Computed values

r²SCAN+U, for its lowest face gives Al2 Co1 O4 (Fd-3m) a surface energy of 1.68 J/m² and a surface ionisation potential (IP) of the facet of 5.56 eV.

r²SCAN+rVV10, for its lowest face gives N2 Nb3 (R-3c) a surface energy of 2.54 J/m² and a work function Φ of 4.02 eV.